Calculated properties

| Compound | Symmetry | Theory | Remark | Result |
|---|---|---|---|---|
| ω-WB₂ | - | MS2 | - | volume of the conventional unit cell (12 atoms) 108.5 Å³ |
| Al₃BN₂P₂ | P4̄m2, No. 115 | MACE-MPA-0+D3(BJ) (machine-learned potential) | - | volume of the conventional unit cell (Z = 1) 101.8 Å³ |
| ScNbGa | P4/nmm | r²SCAN | - | volume of the conventional unit cell (6 atoms) 116.2 Å³ |
| La2AgSi3 | P-6m2 | MACE-MPA-0 (machine-learned potential) | - | volume of the conventional unit cell 136.8 Å³; number of formula units Z 1; volume per atom 22.80 Å³ |
| Au₂Ag₆As | Immm, No. 71 | PET-OMAD-S (machine-learned potential) | - | volume of the conventional unit cell 304.2 Å³; number of formula units Z 2; volume per atom 16.90 Å³ |
| Na₄Tl₁₅Te₂₀ | I4, No. 79 | r²SCAN+rVV10 | - | volume of the conventional unit cell 2544 Å³; number of atoms in the cell 78; volume per atom 32.61 Å³ |
| Ba2FePtO6 | Fm-3m | MACE-MPA-0 (machine-learned potential) | - | volume of the conventional unit cell 539.0 Å³; number of atoms in the cell 40 |
| La₄FeSb₂Se₁₀ | Pbcm, No. 57 | r²SCANh | - | volume of the conventional unit cell 1750 Å³; number of atoms in the cell 68 |
| Ca2NiAg | C2/m | r²SCAN | - | volume of the conventional unit cell 4102 Å³; number of formula units Z 40 |
| Ca₄YSe₅ | I4/mmm, No. 139 | r²SCAN | - | volume of the conventional unit cell 509.0 Å³; number of atoms in the cell 20 |
| Rb₄RhAuC₄ | P3̄m1, No. 164 | PBE | - | volume of the conventional unit cell (10 atoms) 277.6 Å³ |
| Zn₂CdHgTe₄ | I4̄2m, No. 121 | SevenNet-0+D3(BJ) (machine-learned potential) | - | volume of the conventional unit cell 501.8 Å³; number of formula units Z 2; volume per atom 31.36 Å³ |
| NbAuMg | P63/mmc | r²SCAN | - | volume of the conventional unit cell (Z = 2) 105.0 Å³ |
| TaSi2C2Sn | P3m1 | PBE | - | volume of the conventional unit cell (Z = 1) 86.86 Å³; volume per atom 14.48 Å³ |
| MgTlP | R3̄m, No. 166 | r²SCAN+rVV10 | - | volume of the conventional unit cell (hexagonal axes, Z = 6) 450.0 Å³ |
| LaRuIn5 | P4/mmm | r²SCAN | - | volume of the conventional unit cell 169.9 Å³; number of atoms in the cell 7; volume per atom 24.27 Å³ |
| Au3GaBi2 | Imm2 | r²SCAN | - | volume of the conventional unit cell 268.1 Å³; number of atoms in the cell 12 |
| Ca₂RuNiGe₂ | P4̄m2, No. 115 | MS-B86bl | - | volume of the conventional unit cell (Z = 1) 121.6 Å³ |
| KZnSb | P4/nmm | PBEsol | - | volume of the conventional unit cell (6 atoms) 168.5 Å³ |
| MgZn2O3 | Imm2 | r²SCANh | - | volume of the conventional unit cell 140.8 Å³; number of formula units Z 2 |
| Sn₃TeS₃Se₂ | Cm, No. 8 | r²SCAN+D3(BJ) | - | volume of the conventional unit cell 464.0 Å³; number of atoms in the cell 18 |
| SrMg₂PtGe | I4mm, No. 107 | LDA | - | volume of the conventional unit cell 215.0 Å³; number of formula units Z 2; volume per atom 21.50 Å³ |
| orthorhombic Cu₂GeSe₃ | Imm2, No. 44 | r²SCAN | - | volume of the conventional unit cell 258.9 Å³; number of atoms in the cell 12 |
| Ca₃Pd₂O₇ | Cmc2₁, No. 36 | r²SCAN | - | volume of the conventional unit cell (48 atoms) 582.7 Å³ |
| Ag₂HfBr₄Cl₂ | C2/m, No. 12 | PET-OMAD-S+D3(BJ) (machine-learned potential) | - | volume of the conventional unit cell 451.3 Å³; number of atoms in the cell 18; volume per atom 25.07 Å³ |
| Ga₄Sb₃As | P4̄3m, No. 215 | LDA | - | volume of the conventional unit cell 210.9 Å³; number of formula units Z 1 |
| gamma-Si₃N₄ | Fd3̄m, No. 227 | PBEsol | - | volume of the conventional unit cell (Z = 8) 468.4 Å³ |
| SiPt | Pmma, No. 51 | PBE | - | volume of the conventional unit cell 59.52 Å³; number of formula units Z 2 |
| CuTiNS | R3̄m, No. 166 | PET-OMat-S (machine-learned potential) | - | volume of the conventional unit cell (hexagonal axes, Z = 6) 311.9 Å³ |
| RuIrGa₂ | P4/mmm, No. 123 | AM05 | - | volume of the conventional unit cell (Z = 1) 53.81 Å³; volume per atom 13.45 Å³ |
| HgGe2O5 | P-1 | MACE-MPA-0 (machine-learned potential) | doubtful | volume of the conventional unit cell 198.6 Å³; number of atoms in the cell 16 |
| CoF₂ | I4̄2d, No. 122 | r²SCAN+U | - | volume of the conventional unit cell 300.7 Å³; number of atoms in the cell 12; volume per atom 25.06 Å³ |